First-principles data

compound  space group  functional  remark  result
orthorhombic Y2Sc2BiSe3  Cmmm  r²SCAN  -  volume of the unit cell (16 atoms) 384.2 Å³; volume per atom 24.01 Å³
monoclinic KWCl6  C2/c  r2SCAN+U+rVV10  -  volume of the unit cell (Z = 4) 817.3 Å³
hexagonal PdAl2  P-62m  optPBE-vdW  -  volume of the unit cell (Z = 3) 140.9 Å³
PbGe4  I-4m2  GGA-PBEsol  -  volume of the unit cell 523.5 Å³; number of atoms in the cell 20
tetragonal AgMg2AlSe4  I-42m  r2SCAN+rVV10  -  volume of the unit cell (Z = 2) 401.9 Å³; volume per atom 25.12 Å³
monoclinic Y6Ge2Te3Se  C2  SevenNet-l3i5 (machine-learned potential)  -  volume of the unit cell (24 atoms) 661.1 Å³
tetragonal Ti2BeGe2  P4/mbm  r²SCAN  -  volume of the unit cell 148.2 Å³; number of formula units Z 2
orthorhombic Hf10Ge4Si8SbTe  Pmm2  r²SCAN  -  volume of the unit cell (24 atoms) 429.6 Å³
tetragonal NaBaAgHfS4  P-42c  MACE-MPA-0 (machine-learned potential)  -  volume of the unit cell 424.9 Å³; number of atoms in the cell 16
Nb2SiS10  P21212  r2SCAN+rVV10  -  volume of the unit cell (Z = 4) 1280 Å³
cubic BaCrSe3  Pm-3m  GGA-PBEsol  not the ground state  volume of the unit cell (5 atoms) 118.9 Å³
BaPtAu4  Cmmm  r2SCAN+D3(BJ)-ATM  -  volume of the unit cell 255.5 Å³; number of formula units Z 2
arsenopyrite-type RhP2  -  r²SCAN  -  volume of the unit cell (Z = 4) 181.3 Å³
tetragonal V3Cu2  I4/mmm  r²SCAN  -  volume of the unit cell (Z = 2) 125.4 Å³
stannite Cu2CdGeSe4  -  r²SCAN  -  volume of the unit cell (16 atoms) 369.3 Å³
rhombohedral perovskite LaCoO3  -  HSE03  -  volume of the unit cell (hexagonal axes) 326.9 Å³; number of formula units Z 6
cubic RuCu3  Fm-3m  r²SCAN  -  volume of the unit cell 197.5 Å³; number of atoms in the cell 16
orthorhombic BaNi2Si2  Cmcm  r²SCAN  -  volume of the unit cell (Z = 4) 394.6 Å³; volume per atom 19.73 Å³
Sn2(PO4)Cl  Cmcm  r2SCAN+rVV10  -  volume of the unit cell (32 atoms) 557.1 Å³
Si5Ge4Sn  R3m  GGA-PBEsol  -  volume of the unit cell (hexagonal axes) 669.2 Å³; number of formula units Z 3
trigonal CaIrSiO6  P-31c  r²SCAN  -  volume of the unit cell 210.8 Å³; number of atoms in the cell 18
monoclinic Hf15MoO32  Cm  r²SCAN  -  volume of the unit cell (96 atoms) 952.3 Å³
tetragonal MgCo2In  P4/mmm  mBEEF  -  volume of the unit cell (Z = 1) 55.57 Å³
tetragonal MnThN2  P4/mmm  r²SCAN  -  volume of the unit cell (4 atoms) 52.20 Å³; volume per atom 13.05 Å³
hexagonal SrCd5  P6/mmm  HSE06  -  volume of the unit cell (Z = 1) 158.7 Å³
rhombohedral Ca3N  R-3  r²SCAN  -  volume of the unit cell (hexagonal axes) 661.4 Å³; number of atoms in the cell 24; volume per atom 27.56 Å³
triclinic InSe  P-1  PET-MAD-S 1.6+D3(BJ) (machine-learned potential)  -  volume of the unit cell (4 atoms) 107.5 Å³; volume per atom 26.89 Å³
monoclinic HfTiS2Se2  P2/m  PBE+D3(BJ)  -  volume of the unit cell (6 atoms) 126.9 Å³; volume per atom 21.14 Å³
monoclinic Li2BaSiSSe3  Cm  PET-OMat-S (machine-learned potential)  -  volume of the unit cell 398.9 Å³; number of formula units Z 2; volume per atom 24.93 Å³
gamma''-FeN  -  LDA  -  volume of the unit cell 70.98 Å³; number of atoms in the cell 8; volume per atom 8.872 Å³
orthorhombic Rb2AgVS4  Fddd  r²SCAN  -  volume of the unit cell (Z = 8) 1828 Å³
Cs3AuO  Pm-3m  r2SCAN+rVV10  -  volume of the unit cell (Z = 1) 186.2 Å³; volume per atom 37.24 Å³